BeGa2S4 (I-4, tetragonal) by DFT-r2SCAN -> magnetic moment per formula unit 0.00 μB
spinel cadmium manganite by DFT-r2SCAN -> magnetic moment per formula unit 0.00 μB
Ca2CuFeO4 (P4/mmm) by DFT-PBEsol (remark: another spin order may be lower) -> magnetic moment per formula unit 2.93 μB
BaTiAs2 (C2/c, monoclinic) by DFT-r2SCAN -> magnetic moment per formula unit 0.00 μB
CrV2O6 (C2, monoclinic) by r²SCAN+U -> magnetic moment per formula unit 4.00 μB
cubic Laves phase ScCo2 by DFT-r2SCAN -> magnetic moment per formula unit 2.09 μB
Mg2CoGe2 (C2/m, monoclinic) by DFT-r2SCAN -> magnetic moment per formula unit 0.00 μB
Li17Mn7O22(SeO3) (Cm) by r²SCAN+U (remark: the magnetic order is undecided) -> magnetic moment per formula unit 20.0 μB